LDA predicts that Tl4VSnF12 (space group P-3m1) has a cell volume of 269.0 Å³, a number of formula units Z of 1 and a volume per atom of 14.94 Å³. r²SCAN+D3(BJ) predicts that NbW (space group Cmmm) has a cell volume (4 atoms) of 66.13 Å³. r²SCAN+rVV10 gives KSrCl3 (space group R3c) a cell volume (hexagonal axes) of 973.8 Å³ and a number of atoms in the cell of 30. HSE06 gives LaFeF6 (space group Fm-3m) a cell volume of 621.2 Å³ and a number of atoms in the cell of 32. r2SCAN predicts that Ta2Co3 (space group Fdd2) has a cell volume (Z = 8) of 525.6 Å³. SCAN+rVV10 gives LaCoSn5 (space group P4/mmm) a cell volume (7 atoms) of 164.6 Å³. SevenNet-l3i5 (machine-learned potential) gives CaNbB4 (space group P6/mmm) a cell volume of 63.47 Å³, a number of atoms in the cell of 6 and a volume per atom of 10.58 Å³. vdW-DF3-opt1 gives graphite (C) (space group P63/mmc) a cell volume (4 atoms) of 34.54 Å³. PBEsol predicts that La2Pd3PtAgGa3 (space group Cm) has a cell volume (40 atoms) of 769.9 Å³. r2SCAN predicts that Sr2RhPdSn4 (space group Amm2) has a cell volume (16 atoms) of 399.5 Å³ and a volume per atom of 24.97 Å³. PBEsol predicts that Zr2CoGe (space group P2_1/m) has a cell volume of 138.3 Å³, a number of formula units Z of 2 and a volume per atom of 17.29 Å³. Tersoff (force field) gives SiGe7 (space group P-43m) a cell volume of 178.2 Å³ and a number of atoms in the cell of 8. r2SCAN predicts that Ga3O3N (space group R-3m) has a cell volume (hexagonal axes, 42 atoms) of 430.1 Å³. r2SCAN predicts that Ag2CuAl (space group P4/mmm) has a cell volume of 60.62 Å³ and a number of formula units Z of 1. PBEsol predicts that PbGeTeO6 (space group P312) has a cell volume (9 atoms) of 123.5 Å³. r²SCAN+rVV10 predicts that GeAs (space group R3m) has a cell volume (hexagonal axes) of 289.6 Å³ and a number of atoms in the cell of 12. OFR2 predicts that rhombohedral TiF3 (space group R-3c) has a cell volume (hexagonal axes, Z = 6) of 322.1 Å³. r²SCAN+rVV10 predicts that Pb4S2SeTe (space group Pm) has a cell volume of 237.9 Å³, a number of atoms in the cell of 8 and a volume per atom of 29.73 Å³. r²SCAN+rVV10 predicts that ErGeH (space group Cmcm) has a cell volume of 176.8 Å³, a number of formula units Z of 4 and a volume per atom of 14.73 Å³. r2SCAN predicts that In2AlSb3 (space group C2221) has a cell volume (24 atoms) of 795.8 Å³. SCAN predicts that Ba2MgRh (space group R3m) has a cell volume (hexagonal axes) of 476.1 Å³ and a number of atoms in the cell of 12. HSEsol predicts that WC-type NbN (space group P-6m2) has a cell volume of 20.99 Å³ and a number of atoms in the cell of 2. r2SCAN predicts that Rb3Nb(O2)4 (space group I-42m) has a cell volume (Z = 2) of 401.3 Å³ and a volume per atom of 16.72 Å³. r2SCAN predicts that Hf4Zr3N (space group P6_322) has a cell volume of 977.8 Å³, a number of atoms in the cell of 48 and a volume per atom of 20.37 Å³. r²SCAN+D3(BJ) gives KLi2F3 (space group I4/mmm) a cell volume of 133.2 Å³ and a number of atoms in the cell of 12. r²SCANh gives Fe2GeO5 (space group P-1) a cell volume of 350.1 Å³, a number of atoms in the cell of 32 and a volume per atom of 10.94 Å³. PBE gives PtMg2 (space group Fm-3m) a cell volume of 247.6 Å³ and a number of formula units Z of 4. r2SCAN predicts that TiTa2GeC4 (space group R3m) has a cell volume (hexagonal axes, Z = 3) of 259.9 Å³. r2SCAN predicts that CaVC (space group P4/nmm) has a cell volume (Z = 26) of 1609 Å³. r2SCAN gives Eu2YAgSe4 (space group I4/mmm) a cell volume of 426.4 Å³, a number of formula units Z of 2 and a volume per atom of 26.65 Å³. r2SCAN predicts that V4Ni2Pd (space group Cmmm) has a cell volume (14 atoms) of 177.9 Å³. MS-PBEl gives Hf3Pt2NiAl3 (space group P-62m) a cell volume of 149.9 Å³, a number of atoms in the cell of 9 and a volume per atom of 16.65 Å³.